DFT results

crystal; space group; case; theory; remark; S at carrier concentration 1e+18 cm⁻³ and T = 900 K [μV/K]; S at carrier concentration 1e+19 cm⁻³ and T = 900 K [μV/K]; S at carrier concentration 1e+20 cm⁻³ and T = 900 K [μV/K]
Y2HfO5; Cmcm; electrons; HSE06 + spin-orbit coupling; -; -552; -356; -171
Cu2CdSnTe3S; Cm, No. 8; electrons; r²SCAN + spin-orbit coupling; The undoped crystal's own electrons and holes change the coefficient by 10 μV/K or more up to 10¹⁸ per cm³ at 300 K, up to 10¹⁹ at 600 K and up to 10¹⁹ at 900 K, and the second set's often at heavier doping and lower temperature too. Those values hang on the gap, and on giving electrons and holes the same relaxation time. r2SCAN usually makes a gap too narrow. HSE06 gives these bands a gap of 0.62 eV; -67; -103; -139